Compound & Space group & Theory & Result \\
\hline
Sc2Zr3Zn3 & Immm & r2SCAN meta-GGA & cell volume (Z = 2) 314.6 Å³ \\
Al3 B3 N4 Sb2 & Amm2, #38 & PBE+D3(BJ) & cell volume 386.8 Å³; number of formula units Z 2 \\
Ge2 N1 Y4 & I4/mmm, #139 & r2SCAN meta-GGA & cell volume 319.5 Å³; number of atoms in the cell 14; volume per atom 22.82 Å³ \\
niobium diselenide & R$\bar{3}$m, #166 & r2SCAN+D4 & cell volume (hexagonal axes, Z = 3) 205.6 Å³ \\
WCoCu & I4mm & PET-OMat-S (machine-learned potential) & cell volume (6 atoms) 76.56 Å³ \\
calcium titanium sulfide & Pm$\bar{3}$m, #221 & WC & cell volume 102.8 Å³; number of atoms in the cell 5; volume per atom 20.56 Å³ \\
InAl5 & C2/m & DFT (PBE) & cell volume 220.4 Å³; number of atoms in the cell 12 \\
manganese aluminum & Pm$\bar{3}$m, #221 & r2SCAN-L & cell volume 25.14 Å³; number of formula units Z 1 \\
La2MgCo4 & Cmmm & r2SCAN meta-GGA & cell volume (14 atoms) 285.5 Å³; volume per atom 20.39 Å³ \\
AlB2-type BaGa$_2$ & - & r2SCAN meta-GGA & cell volume (3 atoms) 86.58 Å³ \\
ordered Sn$_{0.125}$Si$_{0.875}$ & P$\bar{4}$3m, #215 & DFT (PBE) & cell volume (8 atoms) 176.7 Å³; volume per atom 22.09 Å³ \\
H1 Ir1 O2 & Pmn2$_1$, #31 & r2SCAN meta-GGA & cell volume (Z = 2) 67.44 Å³; volume per atom 8.430 Å³ \\
KRh2As2 & I4/mmm & r2SCAN meta-GGA & cell volume 214.4 Å³; number of atoms in the cell 10; volume per atom 21.44 Å³ \\
silver tantalate & Cmcm, #63 & DFT (PBEsol) & cell volume (20 atoms) 337.7 Å³; volume per atom 16.89 Å³ \\
ordered In$_{0.5}$Ga$_{0.5}$S & P$\bar{6}$m2, #187 & PBE+D3(BJ) & cell volume (8 atoms) 189.2 Å³ \\
Se1 Te5 Ti3 & P31m, #157 & HSE06+D3(BJ) & cell volume (9 atoms) 214.8 Å³ \\
Al1 As2 Ga2 N1 & Imm2, #44 & MACE-MPA-0 (machine-learned potential) & cell volume (Z = 2) 222.5 Å³; volume per atom 18.54 Å³ \\
calcium & P6$_3$/mmc, #194 & DFT (PBEsol) & cell volume (4 atoms) 162.7 Å³ \\
Rh2ZnSi & P4/mmm & HSE06 hybrid DFT & cell volume 51.86 Å³; number of formula units Z 1 \\
Ga2 Rh1 V1 & P$\bar{3}$m1, #164 & r2SCAN meta-GGA & cell volume 58.88 Å³; number of formula units Z 1 \\
AuCu3-type ScIn$_3$ & Pm$\bar{3}$m, #221 & r2SCAN meta-GGA & cell volume 90.56 Å³; number of atoms in the cell 4 \\
La4 Ni1 O18 Si5 & Pm, #6 & r2SCAN meta-GGA & cell volume (Z = 1) 398.2 Å³ \\
Co1 Pd1 & R$\bar{3}$m, #166 & DFT (PBEsol) & cell volume (hexagonal axes) 76.40 Å³; number of formula units Z 3 \\
Au1 Ba1 H1 & Cmcm, #63 & r2SCAN meta-GGA & cell volume (Z = 4) 283.1 Å³ \\